compound & space group & method & density [g/cm³] \\
\hline
Rb2NiMnBr6 & I4/m & r2SCAN+U+rVV10 & 4.49 \\